DFT results

Ru$_2$MgO$_8$ (P1, No. 1) | r²SCAN+rVV10 | effective density of valence states at 300 K 9.2e+20 per cm³ | distance to the next valence band of its spin 0.11 eV | distance to the valence top of the other spin 1.63 eV
hexagonal germania, Y$_{Ge}$–Al$_{Ge}$ pair | HSE (remark: Al_Ge–Y_Ge can rearrange into a lower defect; the host may rearrange around Al_Ge–Y_Ge(+2)) | metastable transition level above valence band (+2/+1) 0.36 eV | metastable transition level below conduction band (+2/+1) 5.11 eV
Sn$_6$Au$_2$Ag (C2/m, No. 12) | r²SCAN | mean Bader charge (Ag) 0.07 e | mean Bader charge (Au) -0.80 e | mean Bader charge (Sn) 0.25 e
Ta$_3$WSe$_8$ (P$\bar{6}$m2, No. 187) | DFT-LDA | energy of formation -0.78 eV/atom
Au$_2$Pd$_7$Sr$_3$ (R$\bar{3}$m, No. 166) | r²SCAN | absorption of a small sphere in water (400 to 700 nm) 19 μm²/μm³ | absorption of a small sphere in water (700 to 1350 nm) 4.2 μm²/μm³
LiNbO3-type zinc metatitanate (R3c, No. 161) | r²SCAN | shear modulus 78.6 GPa | Young's modulus 208 GPa | Poisson ratio 0.32 | density 5.22 g/cm³ | hydrostatic bulk modulus 192 GPa | universal anisotropy index 0.24; vs measured: ZnTiO3 (R-3): density 5.12 g/cm³ (298 K)
orthorhombic Nb$_2$B$_3$(010) on top of cubic PbSe(110) | r²SCAN+rVV10 with HSE06 band edges (remark: this method failed a lab check: a barrier's change between two metals on one substrate) | hole barrier 0.518 eV
Zn$_3$Ni (I4/mmm, No. 139) | r²SCAN | mean interband ε2 from 800 to 2500 nm 16
Ga5Al (I4/mcm) | r²SCAN | plasma frequency 8.13 eV | rms Fermi velocity 10.9 ×10⁵ m/s | resistivity times mean free path 8.72 ×10⁻¹⁶ Ω m² | lowest plasma frequency 7.43 eV | highest plasma frequency 9.39 eV | resistivity times mean free path along best axis 7.10 ×10⁻¹⁶ Ω m²
Rh3InPbS2 (R-3m), holes | HSE06 + spin-orbit coupling | highest power factor over relaxation time (300 K) 2.0 ×10¹⁰ W/(m K² s) | highest power factor over relaxation time (600 K) 5.8 ×10¹⁰ W/(m K² s) | highest power factor over relaxation time (900 K) 9.3 ×10¹⁰ W/(m K² s)
AlYBa$_2$Se$_5$ (P$\bar{1}$, No. 2), point defect Vac$_{Y}$, in the growth that favours it most | r²SCAN+rVV10 with HSE06 band edges | formation energy with Fermi level at valence band top (charge +3) 1.38 eV | formation energy with Fermi level at valence band top (charge +1) 1.27 eV | formation energy with Fermi level at valence band top (charge 0) 2.37 eV | formation energy with Fermi level at valence band top (charge -1) 3.17 eV | formation energy with Fermi level at valence band top (charge -2) 4.20 eV | formation energy with Fermi level at valence band top (charge -3) 5.78 eV
NaCuSO$_4$F (C2/c, No. 15) | r²SCAN+U | electrons per atom (filled shells, F 2p) 5.7 | band centre from the valence band top (filled shells, F 2p) -3.70 eV
Cr$_2$NiCuO$_8$ (C2/m, No. 12) | r²SCAN+U | energy of formation -1.46 eV/atom
Pb(111) deposited on AlN(11$\bar{2}$0) (wurtzite type) | r²SCAN+rVV10 with HSE06 band edges | electron barrier 2.74 eV
stannite-type FeCu$_2$GeSe$_4$ | r²SCAN shifted to the HSE06 gap | computed onset above band gap 0.18 eV | onset of direct absorption at 10 per μm 1.66 eV | direct absorption at 589 nm 35 per μm | efficiency of an ideal solar cell 0.5 μm thick by direct absorption 27.5 %
Mg18Al11 (Cm) | r²SCAN (remark: metallic, and in good metals electrons carry most of the heat) | bulk over shear modulus 2.04 | longitudinal sound speed 6.43 km/s | transverse sound speed 3.51 km/s | mean sound speed 3.91 km/s | Debye temperature 429 K | minimum lattice thermal conductivity 1.0 W/(m K)
Pd$_2$Zr$_3$ (P4/mbm, No. 127) | r²SCAN | unscreened plasma energy of free electrons 2.61 eV | least unscreened plasma energy over polarisations 2.28 eV | lowest plasmon 11.52 eV | plasmonic quality −ε1/ε2 at 633 nm 0.33 | sunlight absorbed by an opaque piece 38 % | daylight through a 10 nm film 26 %
tetragonal SiS2 (I-42d), Zn substituting for Si, 1 in 8 | r²SCAN | substitution energy 3.04 eV
amorphous Ge38As31Te31 | r²SCAN+rVV10 (remark: a learned potential made the glass; this method failed its lab check; its conductivities tend to be low) | Allen-Feldman thermal conductivity at 300 K 0.171 W/(m K) | thermal diffusivity at 300 K 0.123 mm²/s
CdZnTe2 (P3m1), electrons | HSE06 + spin-orbit coupling | highest power factor over relaxation time (with a coefficient of at least 100 microvolt per K, 900 K) 6.5 ×10¹⁰ W/(m K² s)
LiCa2AlSi2 (Ibam), start: HSE06 | G0W0 from HSE06 with spin-orbit coupling | margin of the class by G0W0 0.93 eV | inversion energy by G0W0 (negative if inverted) 0.93 eV
In$_6$BAs$_7$ (R3m, No. 160) | GGA-PBEsol | computed band gap 0.00 eV
Na2FeSe2 (Ibam) | r²SCAN + spin-orbit coupling | orbital moments (spins along c, Fe) 0.059 μB | orbital moments (spins along c, Se) 0.003 μB | orbital moments (spins along [140], Fe) 0.057 μB | orbital moments (spins along [140], Se) 0.002 μB
HfV4Mn5 (P4/mmm) | r²SCAN | absorption of a small sphere in water (400 to 700 nm) 11 μm²/μm³ | absorption of a small sphere in water (700 to 1350 nm) 6.0 μm²/μm³
Rh$_8$YCa$_3$ (R3m, No. 160) | r²SCAN | field gradient Vzz (Y) 0.00 ×10²¹ V/m²
PuBi$_2$Li$_3$Se$_6$ (C2/m, No. 12) | r²SCAN | energy above hull 0.0 meV/atom | cohesive energy 3.44 eV/atom | density 6.55 g/cm³ | formation energy with spin-orbit coupling -1.072 eV/atom
PdAcSi$_3$ (I4mm, No. 107) | r²SCAN | plasma frequency 4.96 eV | rms Fermi velocity 8.89 ×10⁵ m/s | resistivity times mean free path 18.5 ×10⁻¹⁶ Ω m² | lowest plasma frequency 2.67 eV | highest plasma frequency 5.78 eV | resistivity times mean free path along best axis 14.1 ×10⁻¹⁶ Ω m²
EuRhP$_2$O$_8$ (C2/m, No. 12) | HSE | computed band gap 0.42 eV
ordered Zn$_{0.375}$Hg$_{0.625}$S (Pm, No. 6) | Stillinger-Weber (force field) | shear modulus (Hill average) 22.35 GPa | Young's modulus (Hill average) 60.81 GPa | Poisson's ratio (Hill average) 0.360 | longitudinal speed of sound in a polycrystal 3.950 km/s | transverse speed of sound in a polycrystal 1.845 km/s | elastic Debye temperature 217.4 K
diyttrium carbide (Y$_2$C) (P6$_3$/mmc, No. 194) | r²SCAN | net moment 0.11 μB/atom
MnSe$_2$O$_5$ (C2/c, No. 15) | r²SCAN+U | electron mass (along b) 5.1 m_e | electron mass (at 25° from c) 5.7 m_e | electron mass (at 25° from the normal to the bc plane) 11 m_e
GaInTe (P3m1, No. 156) | HSE (remark: without LO-TO splitting) | top optical phonon 126 cm-1